| Formula | Symmetry | Method | Result |
|---|---|---|---|
| WRuB | C2/m | r²SCAN | E<sub>hull</sub> 32 meV atom⁻¹; cohesive energy of the solid 7.06 eV per atom; density of states at the Fermi energy 0.48 per eV per atom; bare Sommerfeld coefficient 3.42 mJ/(mol K²); density ρ 14.16 g/cm3; ΔE<sub>f</sub> with SOC -0.236 eV per atom |
| ordered Zr<sub>2.5</sub>Ti<sub>0.5</sub>Ru<sub>2</sub> | P4/mmm | r²SCAN | E<sub>hull</sub> 35 meV atom⁻¹; cohesive energy of the solid 6.40 eV per atom; density of states at the Fermi energy 0.43 per eV per atom; bare Sommerfeld coefficient 5.05 mJ/(mol K²); density ρ 8.42 g/cm3 |